Crystal, Symmetry, Case, Theory, Result
half-Heusler ScNiBi, F-43m, C on Bi's site, HSE06, (−/0) CTL above the VBM 0.01 eV; (−/0) CTL below the CBM 0.25 eV
Fr2NaRhF6, Fm-3m, -, r2SCAN, hull distance 0.0 meV atom⁻¹; density ρ 6.53 g/cc; formation energy E_f calculated with spin–orbit coupling (SOC) -2.595 eV per atom